PBEsol gives CrFe4Pd (space group F-43m) (remark: doubtful) a bulk modulus of 186 GPa.

r2SCAN predicts that Ba3P6O6N8 (space group P-3) has a bulk modulus of 96 GPa.

r2SCAN+rVV10 gives C24H30O18P6Tb2 (space group P-1) a bulk modulus of 19 GPa.

PBEsol predicts that MgGa2SnAs4 (space group I-42m) has a bulk modulus of 59 GPa.